| Formula | Symmetry | Theory | Result |
|---|---|---|---|
| CoNi4Cu3 | P1 | PBEsol+DMFT | linear specific heat coefficient γ 110.56 mJ/(mol K²) |
| monoclinic SrCaTi₂Ge₂O₁₀ | P2₁ | r2SCAN | 50 K vibrational entropy 16 J/(mol K); 100 K vibrational entropy 69 J/(mol K); 200 K vibrational entropy 192 J/(mol K); 298 K vibrational entropy 299 J/(mol K); 600 K vibrational entropy 534 J/(mol K); 1000 K vibrational entropy 728 J/(mol K) |
| MoPb3O8 | Immm | PBEsol+DMFT | linear specific heat coefficient γ 5.40 mJ/(mol K²) |
| Ag2InGaTe2Se2 | C2 | r2SCAN+rVV10 | heat capacity at 50 K and constant volume 94.4 J/(mol K); heat capacity at 100 K and constant volume 152.0 J/(mol K); heat capacity at 200 K and constant volume 184.8 J/(mol K); heat capacity at 298 K and constant volume 192.8 J/(mol K); heat capacity at 600 K and constant volume 197.6 J/(mol K); heat capacity at 1000 K and constant volume 199.2 J/(mol K) |
| hexagonal Zr₂N₂Te | P6₃/mmc | r2SCAN | ΔE_hull 0.0 meV per atom; atomisation energy per atom 6.30 eV per atom; electronic density of states at the Fermi level N(EF) 0.09 per eV per atom; bare Sommerfeld coefficient 1.10 mJ/(mol K²); theoretical density 6.70 g/cm^3; formation energy with SOC -1.650 eV per atom |
| orthorhombic BrCl | Cmcm | r2SCAN+rVV10 | 50 K vibrational entropy 16.2 J/(mol K); 100 K vibrational entropy 36.2 J/(mol K); 200 K vibrational entropy 64.6 J/(mol K); 298 K vibrational entropy 83.2 J/(mol K); 600 K vibrational entropy 117.2 J/(mol K); 1000 K vibrational entropy 142.4 J/(mol K) |
| orthorhombic strontium gold fluoride Sr₂AuF₆ | Cmce | r2SCAN | heat capacity at 50 K and constant volume 51.3 J/(mol K); heat capacity at 100 K and constant volume 117.9 J/(mol K); heat capacity at 200 K and constant volume 181.8 J/(mol K); heat capacity at 298 K and constant volume 202.5 J/(mol K); heat capacity at 600 K and constant volume 218.7 J/(mol K); heat capacity at 1000 K and constant volume 222.3 J/(mol K) |
| orthorhombic Ba₂AuTeSe₅ | Cmc2₁ | r2SCAN+rVV10 | ΔE_hull 73 meV per atom; atomisation energy per atom 3.75 eV per atom; electronic density of states at the Fermi level N(EF) 0.20 per eV per atom; bare Sommerfeld coefficient 4.32 mJ/(mol K²); theoretical density 6.38 g/cm^3; formation energy with SOC -1.052 eV per atom |
| La2PtAg3 | Pmm2 | r2SCAN | ΔE_hull 70 meV per atom; atomisation energy per atom 4.22 eV per atom; electronic density of states at the Fermi level N(EF) 0.75 per eV per atom; bare Sommerfeld coefficient 10.56 mJ/(mol K²); theoretical density 9.08 g/cm^3; formation energy with SOC -0.521 eV per atom |
| orthorhombic Y₅Si₂Sb₂ | Cmce | r2SCAN+rVV10 | ΔE_hull 0.0 meV per atom; atomisation energy per atom 5.20 eV per atom; electronic density of states at the Fermi level N(EF) 0.70 per eV per atom; bare Sommerfeld coefficient 14.85 mJ/(mol K²); theoretical density 5.32 g/cm^3; formation energy with SOC -1.094 eV per atom |
| tetragonal titanium iron antimonide Ti₅FeSb₂ | I4/mcm | r2SCAN | ΔE_hull 31 meV per atom; atomisation energy per atom 4.59 eV per atom; electronic density of states at the Fermi level N(EF) 0.92 per eV per atom; bare Sommerfeld coefficient 17.44 mJ/(mol K²); theoretical density 6.43 g/cm^3; formation energy with SOC -0.438 eV per atom |
| orthorhombic In₃Ga intermetallic | Cmcm | r2SCAN | atomisation energy per atom 2.46 eV per atom; electronic density of states at the Fermi level N(EF) 0.44 per eV per atom; bare Sommerfeld coefficient 4.20 mJ/(mol K²); theoretical density 7.09 g/cm^3 |
| orthorhombic KCuHfSe₂S | Cmcm | r2SCAN | heat capacity at 50 K and constant volume 55.2 J/(mol K); heat capacity at 100 K and constant volume 103.2 J/(mol K); heat capacity at 200 K and constant volume 134.4 J/(mol K); heat capacity at 298 K and constant volume 142.2 J/(mol K); heat capacity at 600 K and constant volume 147.6 J/(mol K); heat capacity at 1000 K and constant volume 148.8 J/(mol K) |
| trigonal barium calcium telluride Ba₂CaTe₃ | P3̄m1 | r2SCAN+rVV10 | 50 K vibrational entropy 51.0 J/(mol K); 100 K vibrational entropy 126.6 J/(mol K); 200 K vibrational entropy 220.8 J/(mol K); 298 K vibrational entropy 279.0 J/(mol K); 600 K vibrational entropy 382.8 J/(mol K); 1000 K vibrational entropy 459.0 J/(mol K) |
| tetragonal rubidium plutonium oxide Rb₂PuO₅ | P4/mmm | r2SCAN | ΔE_hull 84 meV per atom; atomisation energy per atom 4.44 eV per atom; electronic density of states at the Fermi level N(EF) 0.41 per eV per atom; bare Sommerfeld coefficient 7.68 mJ/(mol K²); theoretical density 4.89 g/cm^3; formation energy with SOC -2.177 eV per atom |
| Hf3Al3C | Fd-3m | r2SCAN | ΔE_hull 84 meV per atom; atomisation energy per atom 5.94 eV per atom; electronic density of states at the Fermi level N(EF) 0.66 per eV per atom; bare Sommerfeld coefficient 10.92 mJ/(mol K²); theoretical density 9.10 g/cm^3; formation energy with SOC -0.594 eV per atom |